InB$_{3}$N$_{2}$As$_{2}$ (#25) by r2SCAN+rVV10 => calculated lowest direct bandgap 0.404 eV
Na2Te (Fm-3m) by optB88-vdW => formation energy per atom -1.00 eV atom⁻¹ [experimental value: formation enthalpy = -1.207 eV/atom (298 K)]
Na$_{5}$PS$_{4}$Cl$_{2}$ (#38) by r²SCAN => formation energy per atom -1.36 eV atom⁻¹
Rh$_{6}$Mg$_{2}$C (#225) by PBEsol+DMFT => calculated electronic band gap 0.00 eV
wadeite-type SnRb$_{2}$Si$_{3}$O$_{9}$, at 300 K by r²SCAN => 50% thermal conductivity accumulation frequency 50 cm-1, 90% thermal conductivity accumulation frequency 237 cm-1
Au2Ti (Cmcm) by EAM (force field) => elastic Debye temperature θ$_{D}$ 173.4 K
C3H5ClN2O (P21/c) by rVV10 => electron band mass 2.08 mₑ
In$_{2}$ZnSe$_{2}$S$_{2}$ (#1) by r2SCAN+rVV10 => convex hull distance ΔE$_{hull}$ 18 meV per atom, cohesive energy (E$_{coh}$) 3.42 eV atom⁻¹, density ρ 4.86 g/cm^3
La2LuS3 (P-3m1) by r²SCAN => average QTAIM charge of La 1.49 e, average QTAIM charge of Lu 1.81 e, average QTAIM charge of S -1.60 e
(331) half-Heusler IrTiAs surface (#216) by r²SCAN (remark: may be polar) => surface energy 1.98 J/m^2
Rh$_{6}$CaSe$_{8}$ (#148) by r²SCAN => real part of the dielectric function at 633 nm 2.6, ε″(633 nm) 18
CoLa$_{4}$Cl$_{5}$ (#12) by r2SCAN+rVV10 shifted to the HSE06 gap => 589 nm refractive index for polarization 50° off the c-axis 2.45, index of refraction at 16° to the a-axis for a wavelength of 589 nm 2.74, refractive index along the b axis at 589 nm 2.95
SnGe2 (P63/mmc) by r²SCAN => formation energy per atom 0.30 eV atom⁻¹
La2Ir2O7 (Fd-3m), species: H2 by r²SCAN => energy liberated on incorporation of H$_{2}$ 2.04 eV per molecule, relative mass taken up as H$_{2}$ in the first step 0.20 %
Al$_{2}$Ge$_{2}$O$_{7}$ (#15), Co incorporated on the Al sublattice, in the growth that favours it most by r2SCAN with HSE06 band edges (remark: further charges may be stable) => defect formation energy at the valence band maximum (q = -1) 4.38 eV
CuGeIrS$_{4}$ (#74), n-type carriers by HSE06+SOC => (PF/τ)_max (300 K) 3.2 ×10¹⁰ W/(m K² s), (PF/τ)_max (600 K) 11 ×10¹⁰ W/(m K² s), (PF/τ)_max (900 K) 22 ×10¹⁰ W/(m K² s)
Al$_{3}$Fe (#136) by r²SCAN => cell volume per atom 15.2 Å^3/atom
Ni$_{2}$AuCa$_{2}$ (#71) by r²SCAN => formation energy per atom -0.34 eV atom⁻¹
WHfSi$_{2}$C$_{4}$ (#156), P3m1 order with 10% unlike pairs by GGA-PBEsol => formation energy per atom 0.09 eV atom⁻¹
TiPtS4 (P-3m1), on the lattice of TiPtSe4 by optB88-vdW => min. optical phonon freq. at Γ (imag. as negative) -106.2 cm-1
(10$\bar{1}$4) α-GaF$_{3}$ surface, F termination above GaF by r²SCAN => surface energy 0.93 J/m^2
rock salt SrS (#225), at 300 K by r2SCAN+rVV10 => wavenumber below which modes carry 50% of the heat in a polycrystal with 100 nm grains 95 cm-1, wavenumber below which modes carry 90% of the heat in a polycrystal with 100 nm grains 152 cm-1
BaLa2Cr2TiO9 (Cmmm), (111) surface, ending in O (out of LaCrO) over half a plane of O, BaTi (out of BaTiO) and 2 O and, on the other side, ending in O (out of BaTiO) over half a plane of O, LaCr (out of LaCrO) and 2 O by r2SCAN+U => E − E$_{VBM}$ of occupied surface states 0.45 eV, depth of empty surface states below the conduction band minimum 0.59 eV, average of the principal surface stresses (mean of both faces, tension positive) 0.1 N/m
L12 Pt$_{3}$Mn, Ge incorporated on the Mn sublattice, 1 in 8 by r²SCAN => a-axis length 3.913 Å, avg. dopant–NN distance (12 neighbors) 2.772 Å, ΔV$_{atom}$/V$_{atom}$ 0.298 %
CuPd$_{6}$Co (#225) by r²SCAN => cell volume per atom 14.2 Å^3/atom
RhYSi$_{2}$ (#63) by r²SCAN => imaginary dielectric function ε$_{2}$ (interband only) at 3 eV 10, imaginary dielectric function ε$_{2}$ (interband only) at 5 eV 7.6
YHfCu2 (P4/mmm) by r²SCAN => N_4d(E$_{F}$) of Y in states/(eV·Y atom) 0.88, N_5d(E$_{F}$) of Hf in states/(eV·Hf atom) 1.31, N_3d(E$_{F}$) of Cu in states/(eV·Cu atom) 0.15
HgIn2Se4 (I-4), electrons by r2SCAN+SOC => (PF/τ)_max (300 K) 1.3 ×10¹⁰ W/(m K² s), (PF/τ)_max (600 K) 3.7 ×10¹⁰ W/(m K² s), (PF/τ)_max (900 K) 6.6 ×10¹⁰ W/(m K² s)
Pt3AuB (R-3m) by r²SCAN => Pt 5d PDOS per atom integrated over occupied states 8.9, DOS-weighted average of E − E$_{F}$ over occupied Pt 5d states -3.53 eV, Au 5d PDOS per atom integrated over occupied states 9.7, DOS-weighted average of E − E$_{F}$ over occupied Au 5d states -4.08 eV, B 2p PDOS per atom integrated over occupied states 2.4, DOS-weighted average of E − E$_{F}$ over occupied B 2p states -5.59 eV
C$_{11}$H$_{12}$N$_{2}$O$_{2}$ (#2) by HSE06 => calculated smallest direct band-gap energy E$_{g}$,dir 3.97 eV, calculated band gap with SOC 3.97 eV
RbK2Bi (Fm-3m) by r2SCAN shifted to the HSE06 gap+SOC => α$_{dir}$(589 nm) 23 per μm, ideal PCE at 0.5 μm absorber thickness (direct transitions only) 10.2 %
hexagonal LiPd (10$\bar{1}$1)/tetragonal CuGaS$_{2}$ (110) stack by r2SCAN+rVV10 (remark: this method failed a lab check: work of separation) => ideal work of separation 1.62 J/m^2